K3Am(PO4)2 (space group P21/m, No. 11); r²SCAN; mean atoms-in-molecules (AIM) basin volume for K: 18.0 Å³; mean atoms-in-molecules (AIM) basin volume for Am: 17.3 Å³; mean atoms-in-molecules (AIM) basin volume for P: 2.8 Å³; mean atoms-in-molecules (AIM) basin volume for O: 15.4 Å³
Sc2Mg2CuAgAu2 (space group P-4m2, No. 115); r²SCAN; mean atoms-in-molecules (AIM) basin volume for Sc: 11.1 Å³; mean atoms-in-molecules (AIM) basin volume for Mg: 6.0 Å³; mean atoms-in-molecules (AIM) basin volume for Cu: 21.8 Å³; mean atoms-in-molecules (AIM) basin volume for Ag: 24.9 Å³; mean atoms-in-molecules (AIM) basin volume for Au: 31.1 Å³
MnAlCr2Se6 (space group R3, No. 146); r²SCAN; mean atoms-in-molecules (AIM) basin volume for Mn: 11.3 Å³; mean atoms-in-molecules (AIM) basin volume for Al: 5.7 Å³; mean atoms-in-molecules (AIM) basin volume for Cr: 11.0 Å³; mean atoms-in-molecules (AIM) basin volume for Se: 27.7 Å³
SrFe2(SO3)4 (space group P2/m); r2SCAN+U; mean atoms-in-molecules (AIM) basin volume for Sr: 17.7 Å³; mean atoms-in-molecules (AIM) basin volume for Fe: 7.6 Å³; mean atoms-in-molecules (AIM) basin volume for S: 12.2 Å³; mean atoms-in-molecules (AIM) basin volume for O: 14.8 Å³
TiTaGaC (space group P63mc); r²SCAN; mean atoms-in-molecules (AIM) basin volume for Ti: 9.6 Å³; mean atoms-in-molecules (AIM) basin volume for Ta: 13.8 Å³; mean atoms-in-molecules (AIM) basin volume for Ga: 20.0 Å³; mean atoms-in-molecules (AIM) basin volume for C: 11.9 Å³
alpha-MnSe; r²SCAN; mean atoms-in-molecules (AIM) basin volume for Mn: 12.3 Å³; mean atoms-in-molecules (AIM) basin volume for Se: 27.5 Å³
SrCaMg4Pt2 (space group Amm2, No. 38); r²SCAN; mean atoms-in-molecules (AIM) basin volume for Sr: 21.1 Å³; mean atoms-in-molecules (AIM) basin volume for Ca: 16.4 Å³; mean atoms-in-molecules (AIM) basin volume for Mg: 13.4 Å³; mean atoms-in-molecules (AIM) basin volume for Pt: 49.6 Å³
Ti6Ir5Ge (space group C2/m, No. 12); r²SCAN; mean atoms-in-molecules (AIM) basin volume for Ti: 9.3 Å³; mean atoms-in-molecules (AIM) basin volume for Ir: 21.2 Å³; mean atoms-in-molecules (AIM) basin volume for Ge: 17.8 Å³
Co2Ni (space group Cmcm, No. 63); r²SCAN; mean atoms-in-molecules (AIM) basin volume for Co: 10.5 Å³; mean atoms-in-molecules (AIM) basin volume for Ni: 10.8 Å³
Ti3NbRh4 (space group Pmma, No. 51); r²SCAN; mean atoms-in-molecules (AIM) basin volume for Ti: 9.8 Å³; mean atoms-in-molecules (AIM) basin volume for Nb: 13.7 Å³; mean atoms-in-molecules (AIM) basin volume for Rh: 19.4 Å³
KTlCoI4 (space group P21/m, No. 11); r2SCAN+U+rVV10; mean atoms-in-molecules (AIM) basin volume for K: 22.8 Å³; mean atoms-in-molecules (AIM) basin volume for Tl: 33.4 Å³; mean atoms-in-molecules (AIM) basin volume for Co: 15.2 Å³; mean atoms-in-molecules (AIM) basin volume for I: 50.7 Å³
Y2Zn5Ge (space group Cmcm); r²SCAN; mean atoms-in-molecules (AIM) basin volume for Y: 16.2 Å³; mean atoms-in-molecules (AIM) basin volume for Zn: 17.3 Å³; mean atoms-in-molecules (AIM) basin volume for Ge: 27.3 Å³
KMgP (space group P4/nmm); r²SCAN; mean atoms-in-molecules (AIM) basin volume for K: 23.0 Å³; mean atoms-in-molecules (AIM) basin volume for Mg: 6.6 Å³; mean atoms-in-molecules (AIM) basin volume for P: 45.3 Å³
TiCoRuGe (space group F-43m, No. 216); r²SCAN; mean atoms-in-molecules (AIM) basin volume for Ti: 9.0 Å³; mean atoms-in-molecules (AIM) basin volume for Co: 12.2 Å³; mean atoms-in-molecules (AIM) basin volume for Ru: 17.3 Å³; mean atoms-in-molecules (AIM) basin volume for Ge: 14.0 Å³
Ba2Pd6GeSb (space group C2/m); r²SCAN; mean atoms-in-molecules (AIM) basin volume for Ba: 26.9 Å³; mean atoms-in-molecules (AIM) basin volume for Pd: 22.2 Å³; mean atoms-in-molecules (AIM) basin volume for Ge: 17.3 Å³; mean atoms-in-molecules (AIM) basin volume for Sb: 25.8 Å³
Sr2CuAuAl4 (space group Amm2, No. 38); r²SCAN; mean atoms-in-molecules (AIM) basin volume for Sr: 20.6 Å³; mean atoms-in-molecules (AIM) basin volume for Cu: 27.2 Å³; mean atoms-in-molecules (AIM) basin volume for Au: 37.4 Å³; mean atoms-in-molecules (AIM) basin volume for Al: 18.4 Å³